First-principles data

When a free-standing 2D crystal of trigonal SiH (space group No. 164) (4 layers) is calculated with r2SCAN+D3(BJ), the cleaving energy is 0.18 J m⁻².

We ran DFT (LDA) on Au (space group Fm-3m) and found that its N(E) within ~0.2 eV of E<sub>F</sub> is 0.286 states/eV per atom, its mean Fermi velocity ⟨v<sub>F</sub>⟩ is 13.30 10⁵ m/s, its direction-averaged Drude plasma frequency is 8.918 eV and its mean ρ<sub>0</sub> × λ over crystal directions is 8.364 10⁻¹⁶ Ω m². Measurements on it find a plasma energy of 8.83 eV (optical constants).

We ran DFT-r2SCAN on trigonal barium strontium indium phosphide (BaSrIn<sub>4</sub>P<sub>4</sub>) (space group No. 164) and found that its total magnetic moment per atom is 0.00 μ_B/atom.

When BN (space group P-6m2) (started as WC type) is calculated with rVV10, the N(E) within ~0.2 eV of E<sub>F</sub> is 0.225 states/eV per atom, the mean Fermi velocity ⟨v<sub>F</sub>⟩ is 8.446 10⁵ m/s and the energy relative to zinc blende is 2611 meV per atom.